Computed values

We ran r2SCANh, of the electrons alone, at long wavelengths on CuHg2BS4 (space group I-42m) and found that its optical anisotropy Δn is 0.112 and its index of refraction (n) is 2.822.
When TlLuAu2Br6 (space group P1) is calculated with HSEsol, of the electrons alone, at long wavelengths, the optical anisotropy Δn is 0.165 and the index of refraction (n) is 1.916.
When Ba2GeO4 (space group I4/mmm) is calculated with r2SCAN0, of the electrons alone, at long wavelengths, the optical anisotropy Δn is 0.026 and the index of refraction (n) is 1.935. When Ba2GeO4 (orthorhombic, Pnma) is measured, the refractive index is 1.87 (at 589 nm, greatest principal value).
We ran r2SCANh, of the electrons alone, at long wavelengths on silver tantalate (space group R-3c) and found that its optical anisotropy Δn is 0.006 and its index of refraction (n) is 2.338.
When NbVO5 (space group Cc) is calculated with r2SCAN, of the electrons alone, at long wavelengths, the optical anisotropy Δn is 0.185 and the index of refraction (n) is 2.182.
When ilmenite-type magnesium metagermanate (space group R-3) is calculated with r2SCAN+U, of the electrons alone, at long wavelengths, the optical anisotropy Δn is 0.081 and the index of refraction (n) is 1.838. As measured, MgGeO3 (phase not stated) has a refractive index of 1.759 (at 589 nm, greatest principal value).
We ran r2SCANh, of the electrons alone, at long wavelengths on Li2Ti4O9 (space group C2/m) and found that its optical anisotropy Δn is 0.295 and its index of refraction (n) is 1.972.
We ran B3LYP, of the electrons alone, at long wavelengths on KAlTe2 (space group I4/mcm) and found that its optical anisotropy Δn is 0.270 and its index of refraction (n) is 2.245.
We ran r2SCAN, of the electrons alone, at long wavelengths on Ag2ZnSnTeS3 (space group Cm) and found that its optical anisotropy Δn is 0.050 and its index of refraction (n) is 2.836.
When GeNb2O6 (space group Cc) is calculated with r2SCANh, of the electrons alone, at long wavelengths, the optical anisotropy Δn is 0.169 and the index of refraction (n) is 2.340.
We ran HSE06, of the electrons alone, at long wavelengths on BIBO (BiBO) and found that its optical anisotropy Δn is 0.155 and its index of refraction (n) is 1.755. As measured, it has a refractive index of 1.919 (single crystal, greatest principal value).
We ran r2SCAN+U, of the electrons alone, at long wavelengths on scheelite strontium tungstate (space group I4_1/a) and found that its optical anisotropy Δn is 0.008 and its index of refraction (n) is 1.829. When SrWO4 (I41/a) is measured, the refractive index is 1.8897 (scheelite, single crystal, at 632.8 nm, in the basal plane, minimum deviation prism).
When Ba3SrSc2Ta2O12 (space group P2_1/m) is calculated with r2SCAN, of the electrons alone, at long wavelengths, the optical anisotropy Δn is 0.002 and the index of refraction (n) is 2.118.